Simulation summary

Calculations on monoclinic HfTiNb in C2/m, monoclinic with r2SCAN yield an interband imaginary permittivity ε″ at 0.5 eV of 102, an interband imaginary permittivity ε″ at 0.75 eV of 74, an interband imaginary permittivity ε″ at 1 eV of 57, an interband imaginary permittivity ε″ at 1.25 eV of 36, an interband imaginary permittivity ε″ at 1.5 eV of 25 and an interband imaginary permittivity ε″ at 2 eV of 20.
Calculations on O'-form phosphorus pentoxide (at 300 K) with r2SCAN+rVV10 yield an intragrain lattice thermal conductivity along a for a grain size of 100 nm of 2.8 W/(m K), an intragrain lattice thermal conductivity along b for a grain size of 100 nm of 11 W/(m K) and a κL ∥ c (within one 100 nm grain) of 4.2 W/(m K).